Simulation summary

formula & space group & case & theory & surface IP [eV] \\
\hline
triclinic C₁₆H₁₂CdN₁₀S₂ & P1̄ & (011) surface, terminated by H over CH, from the bulk band edges & hybrid DFT (HSE06) & 6.30 \\
orthorhombic Ac₃AlSe₆ & Cmc2₁ & (110) surface & r2SCAN+rVV10 & 4.78 \\
triclinic C₃H₉AsN₆O₄ & P1̄ & (011) surface, terminated by H over H₂O₂, from the bulk band edges & hybrid DFT (HSE06) & 6.93 \\
GeSbSe & C2/m & (100) surface & r2SCAN+rVV10 & 4.77 \\
Ca4GeN4 & P21/c & (100) surface, ending in Ca over N, from the bulk band edges & hybrid DFT (HSE06) & 3.32 \\
orthorhombic Na₂Mg₂NiH₆ & Pnma & (101) surface, terminated by Na over 2 H (out of NaH₂), Na, Na (out of NaH₂) and NaH₃, from the bulk band edges & DFT (r2SCAN) & 2.67 \\
SbO2 & Pnna & (010) surface & DFT (r2SCAN) & 5.69 \\
trigonal CaMg₅As₄ & P3̄m1 & (101̄2) surface, terminated by Mg over Mg and As, from the bulk band edges & hybrid DFT (HSE06) & 3.95 \\